r²SCAN predicts that Co2Si5 (space group P-3m1) has a unit cell volume (28 atoms) of 374.9 Å³.